{"formula": "I2Br", "sg": "C2, No. 5", "case": "[100] axis strained uniaxially by +0.5%", "xc": "r2SCAN+D3(BJ)", "maximum distance from I to its first-shell neighbors [angstrom]": 2.883}